[MACE-MPA-0+D3(BJ) (machine-learned potential)] ordered ReS₁.₅Se₀.₅ [P1̄]: unit-cell volume = 228.3 Å³, number of atoms in the cell = 12
[SevenNet-0 (machine-learned potential)] Li₂AgPSe₃S [Cm] (remark: doubtful: it relaxed to a cell whose proportions differ from the given one's by over 8%): cell volume V = 376.3 Å³, number of formula units Z = 2
[PET-MAD-S 1.6+D3(BJ) (machine-learned potential)] BiTaF8 [Cmmm]: cell volume V = 263.9 Å³, number of formula units Z = 2
[PBEsol] baddeleyite-type titanium dioxide: volume of the unit cell = 114.7 Å³, number of atoms in the cell = 12
[r2SCAN+U] Y5W4Mo2O26 [P-1]: volume of the unit cell (Z = 2) = 1068 Å³
[r²SCAN] Li₂CuHfO₄ [C2/m]: unit-cell volume = 329.0 Å³, number of atoms in the cell = 32
[PET-OMat-S (machine-learned potential)] Al2Cu [C2/m]: unit cell volume (12 atoms) = 174.8 Å³
[SevenNet-l3i5 (machine-learned potential)] bixbyite yttrium oxide: conventional cell volume = 1226 Å³, number of formula units Z = 16, volume per atom = 15.33 Å³
[r2SCAN+rVV10] TlAgSbBr₅ [C2/c]: unit-cell volume = 1036 Å³, number of atoms in the cell = 32
[MACE-MPA-0+D3(BJ) (machine-learned potential)] CdI2-type hafnium disulfide: unit cell volume = 64.77 Å³, number of atoms in the cell = 3
[PBE+D3(BJ)] ordered HfS₁.₅Te₀.₂₅Se₀.₂₅ [Pm]: volume of the conventional unit cell = 282.2 Å³, number of atoms in the cell = 12, volume per atom = 23.52 Å³
[r²SCAN] Ni3Sn2Pb [R32]: unit cell volume (hexagonal axes) = 632.1 Å³, number of formula units Z = 6
[r2SCAN+rVV10] Ta₃SiBi₂ [P4/nmm]: volume of the unit cell (Z = 2) = 264.6 Å³
[PBEsol] CeIrPt [Imma]: cell volume = 217.3 Å³, number of atoms in the cell = 12
[PET-OMat-S (machine-learned potential)] ZrSiC₂ [P3m1]: unit-cell volume = 162.1 Å³, number of formula units Z = 3
[r²SCAN] NdMg₅Bi₄ [P3̄m1]: volume of the unit cell = 291.3 Å³, number of formula units Z = 1, volume per atom = 29.13 Å³